compound, space group, theory, result
Mo5FeRh6, Immm, r²SCAN, unit cell volume (Z = 2) 342.5 Å³
Ba2NbSnO6, "P4/mmm, #123", PBEsol, volume of the unit cell (Z = 1) 143.1 Å³; volume per atom 14.31 Å³
LiRhH, "P4/mmm, #123", vdW-DF-cx, unit cell volume (3 atoms) 29.16 Å³
Bi2Ge2Se5, "P-3m1, #164", r2SCAN+D4, cell volume 240.6 Å³; number of atoms in the cell 9; volume per atom 26.73 Å³
ordered ZnS0.5Se0.5, "P3m1, #156", PBEsol, unit-cell volume (4 atoms) 82.93 Å³
NiAs-type ZrTe, "P6_3/mmc, #194", HSE06, unit cell volume 94.08 Å³; number of formula units Z 2
Cu3AsSeS3, R3m, LDA, unit cell volume (hexagonal axes) 438.7 Å³; number of atoms in the cell 24
Pb2AlNbO6, "Pmm2, #25", r²SCAN, conventional cell volume (Z = 1) 123.4 Å³